* Cu2CdGeTe3S (Cm), Va_Cu: r2SCAN+rVV10 with HSE06 band edges acceptor level (0/-1) above E_v 0.03 eV, acceptor level (0/-1) below E_c 0.73 eV